Calculated properties

monoclinic Ga1 In7 O12 in C2/c, tin incorporated on the indium sublattice, Wyck. 4e, frac. coords [0, 0.71, 0.25] by DFT-HSE06 -> transition level ε(0/+) measured from the VBM 2.63 eV, transition level ε(0/+) measured down from the CBM 0.02 eV